Calculated properties

| Crystal | Symmetry | Theory | Result |
|---|---|---|---|
| rutile RuO2 | - | MACE-MPA-0 (machine-learned potential) | conventional cell volume 65.84 Å³; number of formula units Z 2; volume per atom 10.97 Å³ |
| Pd7Ni | #225 | r2SCAN+rVV10 | cell volume 458.5 Å³; number of formula units Z 4 |
| SrNb10SiO19 | #173 | r2SCAN | volume of the conventional unit cell (Z = 2) 753.3 Å³; volume per atom 12.15 Å³ |
| CoAg7 | I4/mmm | HISS | unit cell volume 276.1 Å³; number of atoms in the cell 16 |
| PtGa2SiS6 | #15 | r2SCAN+rVV10 | volume of the unit cell (Z = 4) 886.4 Å³; volume per atom 22.16 Å³ |
| Sc2AlTl | Fm-3m | r2SCAN | unit cell volume (16 atoms) 340.5 Å³; volume per atom 21.28 Å³ |
| MgBePb2P2As2 | #1 | HSE06 | unit cell volume 196.1 Å³; number of formula units Z 1 |
| ordered Na0.5Li0.5GeTaO5 | #5 | PET-OMAD-S (machine-learned potential) | unit cell volume (32 atoms) 398.7 Å³; volume per atom 12.46 Å³ |
| Cs4Au2HI | #63 | r2SCAN+rVV10 | cell volume (32 atoms) 1253 Å³; volume per atom 39.15 Å³ |
| Pb2FeTaO6 | #12 | r2SCAN+U | cell volume 628.0 Å³; number of atoms in the cell 40 |
| WRu3 | P63/mmc | r2SCAN | conventional cell volume (Z = 2) 112.4 Å³; volume per atom 14.05 Å³ |
| Sr2CuO2ClBr | #107 | AM05 | volume of the unit cell 262.9 Å³; number of formula units Z 2; volume per atom 18.78 Å³ |